DFT results

BaPbHf2O6 (Fm-3m) by r²SCAN (remark: with spin-orbit coupling) => decomposition energy (negative if stable) 38 meV per atom
TiSn2O4 (P42/mbc) by r2SCAN+rVV10 (remark: with spin-orbit coupling) => decomposition energy (negative if stable) 32 meV per atom
Be4Si11H21 (P-1) by r²SCAN => decomposition energy (negative if stable) 37 meV per atom
AuTl2Sn3 (Cm) by r²SCAN (remark: with spin-orbit coupling) => decomposition energy (negative if stable) 70 meV per atom